First-principles data

We ran r²SCAN on Pd3Ge4 in R-3m and found that its resistivity times mean free path along worst axis is 16.5 ×10⁻¹⁶ Ω m².

We ran r2SCAN+rVV10 with HSE06 band edges on F-43m BeTe(110) on Fd-3m Ge(110) and found that its valence offset (film less substrate) is -1.10 eV.

When I-42m Cu<sub>2</sub>CdSnS<sub>4</sub>(001) with a P4/mmm FePt(001) overlayer is calculated with r2SCAN+rVV10 with HSE06 band edges (remark: this method failed a lab check: a barrier's change between two metals on one substrate), the electron barrier is 0.28 eV and the hole barrier is 0.79 eV.

We ran r²SCAN on TiMoSiC<sub>3</sub> in P3m1 and found that its lattice constant a is 3.279 Å, its lattice constant c is 15.62 Å, its density is 4.749 g/cm³ and its mean distance to the nearest neighbour is 1.954 Å.

We ran r²SCAN on Li<sub>10</sub>Lu<sub>10</sub>O<sub>19</sub> in P2<sub>1</sub>/m and found that its bulk modulus is 127 GPa.

We ran r²SCAN on YSc2Se4 in P2/m and found that its mean Bader basin volume (Y) is 15.3 Å³, its mean Bader basin volume (Sc) is 11.0 Å³ and its mean Bader basin volume (Se) is 33.3 Å³.

We ran r²SCAN on Gd<sub>3</sub>ScO in Pm-3m and found that its interband ε2 (0.5 eV) is 62, its interband ε2 (0.75 eV) is 34, its interband ε2 (1 eV) is 26, its interband ε2 (1.25 eV) is 25, its interband ε2 (1.5 eV) is 22 and its interband ε2 (2 eV) is 16.

We ran r²SCAN on Mg<sub>2</sub>TaN<sub>3</sub> in C2/m and found that its bulk modulus is 200 GPa.

We ran LDA on Y2Pt4PbGa in P-3m1 and found that its density of states within about 0.2 eV of the Fermi level is 0.562 states/eV per atom.

When W2Mo3 in I4/mmm is calculated with r²SCAN, the interband ε2 (3 eV) is 24 and the interband ε2 (5 eV) is 27.

We ran r2SCAN shifted to the HSE06 gap + spin-orbit coupling on TlBiCdCl<sub>6</sub> in P-31c and found that its refractive index at 589 nm (across c) is 2.08 and its refractive index at 589 nm (along c) is 2.07.

We ran r2SCAN+rVV10 on monolayer PtTe2 on Ti(0001) (remark: the sheet didn't stay whole) and found that its unrelaxed work of separation is 2.25 J/m², its spacing is 2.38 Å, its work function of the contact is 4.67 eV and its change of vacuum level on adding the sheet is 0.00271 eV.

We ran HSE06 on C<sub>23</sub>H<sub>16</sub> in P-1 and found that its theoretical band gap is 3.5 eV.

We ran r2SCAN + spin-orbit coupling on CsRbZrF<sub>6</sub> in P-31c and found that its valence spin splitting is 0.00 meV, its valence spin splitting coefficient α is 0.00 eV Å, its conduction spin splitting is 0.00 meV and its conduction spin splitting coefficient α is 0.00 eV Å.

We ran r²SCAN on Sn<sub>3</sub>ZrO in Pm-3m and found that its density of states within about 0.2 eV of the Fermi level is 0.417 states/eV per atom, its shear modulus (Hill average) is 28.83 GPa, its Young's modulus (Hill average) is 78.43 GPa, its elastic constant C11 is 130.2 GPa, its elastic constant C12 is 75.46 GPa and its elastic constant C44 is 29.86 GPa.

When SrHfTe<sub>3</sub> in C2/m (T = 600 K) is calculated with r2SCAN+rVV10, the median speed (heat carriers along the best direction) is 1.2 km/s and the median lifetime (heat carriers along the best direction) is 7.0 ps.

When SrCe2Se4 in I-42d is calculated with r2SCAN+rVV10, the mean Bader charge (Sr) is 1.49 e, the mean Bader charge (Ce) is 1.80 e and the mean Bader charge (Se) is -1.27 e.

When ReBrCl<sub>6</sub> in C2/c is calculated with r2SCAN+rVV10, the electrons per atom (filled shells, Re 5d) is 4.8, the band centre from the valence band top (filled shells, Re 5d) is -3.91 eV, the electrons per atom (filled shells, Br 4p) is 4.9, the band centre from the valence band top (filled shells, Br 4p) is -2.30 eV, the electrons per atom (filled shells, Cl 3p) is 5.2 and the band centre from the valence band top (filled shells, Cl 3p) is -3.06 eV.

When La<sub>3</sub>Pt<sub>13</sub>B<sub>2</sub> in P6/mmm is calculated with r²SCAN, the absorption of a small sphere in water (400 to 700 nm) is 14 μm²/μm³ and the absorption of a small sphere in water (700 to 1350 nm) is 3.5 μm²/μm³.

When Ca<sub>5</sub>Mg<sub>2</sub>Ga in Pbam is calculated with r²SCAN, the nearest neighbours (Ca–Ga) is 3.08 Å and the nearest neighbours (Ca–Mg) is 3.39 Å.

When the (100) surface of CrB-type LaGa in Cmcm (6.7 Å film) is calculated with r²SCAN, the surface energy is 1.1 J/m².

We ran HISS+SOC on the RaAgSF(100) surface in P4/nmm (8.6 Å thick film) and found that its surface ionization energy is 4.9 eV.

We ran r²SCAN on Sc4MgRuGa2 in R-3m and found that its mean Bader basin volume (Sc) is 12.2 Å³, its mean Bader basin volume (Mg) is 8.9 Å³, its mean Bader basin volume (Ru) is 28.7 Å³ and its mean Bader basin volume (Ga) is 31.8 Å³.

We ran r²SCAN on FePd<sub>3</sub>Sb<sub>8</sub> in R-3 and found that its states at the Fermi level per eV per atom of its element (Fe 3d) is 0.50, its states at the Fermi level per eV per atom of its element (Pd 4d) is 0.090, its states at the Fermi level per eV per atom of its element (Sb 5s) is 0.027 and its states at the Fermi level per eV per atom of its element (Sb 5p) is 0.27.

We ran an estimate of Ce³⁺'s light (r2SCAN+U ΔSCF and a learned potential's force constants, scaled to measurement) on Gd<sub>2</sub>GeB<sub>2</sub>O<sub>8</sub> in Pbcn and found that its estimated energy of Ce³⁺'s 5d-4f emission is 3.41 eV.

When NaCa<sub>2</sub>VF<sub>8</sub> in Cmmm is calculated with r2SCAN+U, the volume is 14 Å³ per atom.

We ran r²SCAN on La<sub>2</sub>Al<sub>3</sub>Si in Pmm2 and found that its mean Bader charge (La) is 1.37 e, its mean Bader charge (Al) is -0.14 e and its mean Bader charge (Si) is -2.32 e.

We ran r²SCAN on Mn<sub>2</sub>Pt<sub>5</sub>Cu in I4/mmm and found that its net magnetic moment is 1.1 μB per atom.

When Zr<sub>2</sub>TiN<sub>2</sub> in C2/m is calculated with PBEsol, the elastic Debye temperature is 597.5 K.

When PtAu2Zn3 in P4/mmm is calculated with r²SCAN, the permittivity at 633 nm (ε1) is -14 and the permittivity at 633 nm (ε2) is 6.4.

We ran r²SCAN on Er<sub>6</sub>Co<sub>30</sub>P<sub>19</sub> in P-6 and found that its net moment without 4f moments is 8.81 μB per formula unit, its magnetisation without 4f moments is 0.16 T and its spin polarisation at Fermi level percent without 4f moments is 24.

When Rb<sub>2</sub>NbNiS<sub>4</sub> in Fddd is calculated with r2SCAN+rVV10, the mean Bader charge (Rb) is 0.83 e, the mean Bader charge (Ni) is 0.51 e, the mean Bader charge (Nb) is 1.79 e and the mean Bader charge (S) is -0.99 e.